- tetragonal V5Ga4 [I4/mmm, #139]: DFT-r2SCAN reflectance (450 nm) 53 %, reflectance (550 nm) 56 %, reflectance (633 nm) 55 %, reflectance (650 nm) 55 %
- hexagonal V4AgGaC2 [P-6m2, #187]: DFT-r2SCAN reflectance (450 nm) 50 %, reflectance (550 nm) 51 %, reflectance (633 nm) 56 %, reflectance (650 nm) 55 %